Simulation summary

Within r2SCAN+rVV10, Ba2YInS5 [Cmc21] is found to have a density of states effective mass for electrons of 0.36 m_e, an effective DOS Nc (T = 300 K) of 5.5e+18 cm⁻³, an energy of the next conduction band above the lowest one of 0.33 eV, an effective mass of holes of 1.4 m_e, a m*_DOS,h of 1.7 m_e and an effective valence band density of states (300 K) of 5.5e+19 cm⁻³. rhombohedral Cr2S3 [No. 148] was studied in r2SCAN, where its density of states effective mass for electrons equals 1.2 m_e, its effective DOS Nc (T = 300 K) equals 3.2e+19 cm⁻³, its energy distance to the next-lowest conduction band with the same spin orientation equals 0.00 eV, its separation between Ec↑ and Ec↓ equals 0.53 eV, its effective mass of holes equals 1.2 m_e and its m*_DOS,h equals 1.5 m_e. Within r2SCAN+rVV10, C20H32MnN6O12 [No. 2] is found to have a density of states effective mass for electrons of 8.5 m_e, an effective DOS Nc (T = 300 K) of 6.2e+20 cm⁻³, an energy distance to the next-lowest conduction band with the same spin orientation of 0.00 eV, a separation between Ec↑ and Ec↓ of 0.02 eV, an effective mass of holes of 27 m_e and a m*_DOS,h of 9.2 m_e. Cu2LiPSe4 [No. 121] was studied in r2SCAN, where its density of states effective mass for electrons equals 2.4 m_e, its effective DOS Nc (T = 300 K) equals 9.5e+19 cm⁻³, its energy of the next conduction band above the lowest one equals 0.59 eV, its effective mass of holes equals 0.77 m_e, its m*_DOS,h equals 2.2 m_e and its effective valence band density of states (300 K) equals 8e+19 cm⁻³. Within r2SCAN+rVV10, NpLa3Rb3S8 [No. 166] is found to have a density of states effective mass for electrons of 7.6 m_e, an effective DOS Nc (T = 300 K) of 5.2e+20 cm⁻³, an energy distance to the next-lowest conduction band with the same spin orientation of 0.00 eV, an effective mass of holes of 12 m_e, a m*_DOS,h of 6.5 m_e and an effective valence band density of states (300 K) of 4.2e+20 cm⁻³. BaMgAsH [P3m1] was studied in r2SCAN, where its density of states effective mass for electrons equals 1.6 m_e, its effective DOS Nc (T = 300 K) equals 5e+19 cm⁻³, its energy of the next conduction band above the lowest one equals 1.23 eV, its effective mass of holes equals 0.72 m_e, its m*_DOS,h equals 0.71 m_e and its effective valence band density of states (300 K) equals 1.5e+19 cm⁻³. YLaLi2Te4 [No. 10] was studied in r2SCAN+rVV10, where its density of states effective mass for electrons equals 0.73 m_e, its effective DOS Nc (T = 300 K) equals 1.6e+19 cm⁻³, its energy of the next conduction band above the lowest one equals 0.05 eV, its effective mass of holes equals 0.64 m_e, its m*_DOS,h equals 1.5 m_e and its effective valence band density of states (300 K) equals 4.6e+19 cm⁻³. Within r2SCAN, Na5CoO2Te [P4/mmm] is found to have a density of states effective mass for electrons of 1.2 m_e, an effective DOS Nc (T = 300 K) of 3.5e+19 cm⁻³, an energy distance to the next-lowest conduction band with the same spin orientation of 0.07 eV, an effective mass of holes of 31 m_e, a m*_DOS,h of 16 m_e and an effective valence band density of states (300 K) of 1.6e+21 cm⁻³.